Calculated properties

With r²SCAN+rVV10, we obtain for the rubidium holmium magnesium chloride RbHoMgCl₆ (P3̄1c) a unit cell volume of 544.7 Å³ and a number of atoms in the cell of 18. With r²SCAN, we obtain for the bismuth magnesium oxide BiMgO₃ (R3) a unit cell volume (hexagonal axes, Z = 6) of 378.0 Å³. With r²SCAN, we obtain for ReMoO6 (P4/mmm) a unit cell volume (8 atoms) of 107.0 Å³ and a volume per atom of 13.38 Å³. Calculations on the lanthanum tin bromide La₂SnBr₂ (R3̄m) with r²SCAN+D3(BJ) yield a unit cell volume (hexagonal axes, 15 atoms) of 538.0 Å³. With r²SCAN, we obtain for Zn₄In₂As₃I₅ (Pmm2) a unit cell volume (Z = 1) of 442.0 Å³. Calculations on VN (Fm-3m) with LDA yield a unit cell volume (8 atoms) of 66.27 Å³. With MS-PBEl, we obtain for LiSr2CuO4 (P4/mmm) a unit cell volume of 108.6 Å³ and a number of formula units Z of 1. Calculations on Ni8Sn2Sb (Immm) with r²SCAN yield a unit cell volume of 294.5 Å³, a number of atoms in the cell of 22 and a volume per atom of 13.38 Å³. Calculations on the cesium lanthanum telluride CsLaTe₂ (R3̄m) with r²SCAN+rVV10 yield a unit cell volume (hexagonal axes) of 514.3 Å³ and a number of formula units Z of 3. Calculations on the manganese aluminum silicide MnAl₂Si (P4/nmm) with r²SCAN yield a unit cell volume (Z = 2) of 105.8 Å³. Calculations on SiC (P3m1) with GGA-PBE yield a unit cell volume (8 atoms) of 86.44 Å³ and a volume per atom of 10.80 Å³. Calculations on the palladium silver hydride Pd₂AgH₂ (P3̄m1) with r²SCAN yield a unit cell volume (5 atoms) of 55.40 Å³ and a volume per atom of 11.08 Å³. Calculations on orthorhombic SiS₂ (Ibam) with PBE+D3(BJ) yield a unit cell volume of 284.0 Å³ and a number of formula units Z of 4. With r²SCAN, we obtain for Lu₂MnCo₂ intermetallic (Immm) a unit cell volume (10 atoms) of 174.7 Å³. With GGA-PBEsol, we obtain for LiAsSe₂ (Cm) a unit cell volume of 164.6 Å³ and a number of formula units Z of 2. Calculations on Ru₄Rh₃Pt₂ intermetallic (C2/m) with r²SCAN yield a unit cell volume of 251.1 Å³ and a number of formula units Z of 2. Calculations on Ga₄AlAsBi₄ (R3m) with r²SCAN yield a unit cell volume (hexagonal axes, 30 atoms) of 905.7 Å³ and a volume per atom of 30.19 Å³. Calculations on C15 ZrCo₂ (Fd3̄m) with GGA-PBEsol yield a unit cell volume of 314.2 Å³ and a number of formula units Z of 8. With r²SCAN-L, we obtain for L21 Ni₂ZrAl a unit cell volume of 227.4 Å³ and a number of formula units Z of 4. With r²SCAN+D3(BJ)-ATM, we obtain for NbRu₅Al₄ intermetallic (P4/mmm) a unit cell volume (10 atoms) of 137.5 Å³. With MS2, we obtain for B2 NiAl (Pm3̄m) a unit cell volume of 23.38 Å³ and a number of formula units Z of 1. With r²SCAN, we obtain for the thorium manganese gallium silicide ThMn₂GaSi (I4mm) a unit cell volume (10 atoms) of 184.6 Å³ and a volume per atom of 18.46 Å³. Calculations on AlW intermetallic (P3m1) with r²SCAN yield a unit cell volume (Z = 3) of 94.11 Å³. With r²SCAN+U, we obtain for the copper manganese fluoride Cu₂MnF₈ (Fmm2) a unit cell volume (44 atoms) of 478.7 Å³.